{"compound": "SrIn2Se4", "space_group": "Cccm", "method": "r²SCAN+rVV10", "mean phonon frequency ⟨ω⟩ for Sr atoms [cm⁻¹]": 96, "mean phonon frequency ⟨ω⟩ for In atoms [cm⁻¹]": 125, "mean phonon frequency ⟨ω⟩ for Se atoms [cm⁻¹]": 136}
{"compound": "nickel pyrovanadate (Ni2V2O7)", "space_group": "C2/m", "method": "r²SCAN+U", "mean phonon frequency ⟨ω⟩ for Ni atoms [cm⁻¹]": 190, "mean phonon frequency ⟨ω⟩ for V atoms [cm⁻¹]": 397, "mean phonon frequency ⟨ω⟩ for O atoms [cm⁻¹]": 429}
{"compound": "Ba2BN2F", "space_group": "Pnma", "method": "r²SCAN", "mean phonon frequency ⟨ω⟩ for Ba atoms [cm⁻¹]": 96, "mean phonon frequency ⟨ω⟩ for B atoms [cm⁻¹]": 769, "mean phonon frequency ⟨ω⟩ for N atoms [cm⁻¹]": 447, "mean phonon frequency ⟨ω⟩ for F atoms [cm⁻¹]": 220}
{"compound": "AuInSe2", "space_group": "I-42m", "method": "r²SCAN+rVV10", "mean phonon frequency ⟨ω⟩ for Au atoms [cm⁻¹]": 79, "mean phonon frequency ⟨ω⟩ for In atoms [cm⁻¹]": 114, "mean phonon frequency ⟨ω⟩ for Se atoms [cm⁻¹]": 153}
{"compound": "Sr3ScRhO6", "space_group": "R-3c", "method": "r²SCAN", "mean phonon frequency ⟨ω⟩ for Sr atoms [cm⁻¹]": 148, "mean phonon frequency ⟨ω⟩ for Sc atoms [cm⁻¹]": 297, "mean phonon frequency ⟨ω⟩ for Rh atoms [cm⁻¹]": 258, "mean phonon frequency ⟨ω⟩ for O atoms [cm⁻¹]": 398}
{"compound": "pyrochlore gadolinium titanate", "method": "r²SCAN", "mean phonon frequency ⟨ω⟩ for Gd atoms [cm⁻¹]": 112, "mean phonon frequency ⟨ω⟩ for Ti atoms [cm⁻¹]": 270, "mean phonon frequency ⟨ω⟩ for O atoms [cm⁻¹]": 413}
{"compound": "NaAu(SO4)2", "space_group": "P21/c", "method": "r²SCAN", "mean phonon frequency ⟨ω⟩ for Na atoms [cm⁻¹]": 141, "mean phonon frequency ⟨ω⟩ for Au atoms [cm⁻¹]": 145, "mean phonon frequency ⟨ω⟩ for S atoms [cm⁻¹]": 664, "mean phonon frequency ⟨ω⟩ for O atoms [cm⁻¹]": 515}
{"compound": "BaVSi2O7", "space_group": "Cmcm", "method": "r²SCAN+U", "mean phonon frequency ⟨ω⟩ for Ba atoms [cm⁻¹]": 108, "mean phonon frequency ⟨ω⟩ for V atoms [cm⁻¹]": 356, "mean phonon frequency ⟨ω⟩ for Si atoms [cm⁻¹]": 600, "mean phonon frequency ⟨ω⟩ for O atoms [cm⁻¹]": 488}
{"compound": "MgHg2CdTe4", "space_group": "I-42m", "method": "r²SCAN+rVV10", "mean phonon frequency ⟨ω⟩ for Mg atoms [cm⁻¹]": 228, "mean phonon frequency ⟨ω⟩ for Hg atoms [cm⁻¹]": 58, "mean phonon frequency ⟨ω⟩ for Cd atoms [cm⁻¹]": 94, "mean phonon frequency ⟨ω⟩ for Te atoms [cm⁻¹]": 105}
{"compound": "Sc3S2", "space_group": "R-3m", "method": "r²SCAN", "mean phonon frequency ⟨ω⟩ for Sc atoms [cm⁻¹]": 185, "mean phonon frequency ⟨ω⟩ for S atoms [cm⁻¹]": 279}